First-principles data

CrCuSO5 in C2/m; r2SCAN meta-GGA (remark: another spin order may be lower); total magnetic moment per formula unit: 3.00 μB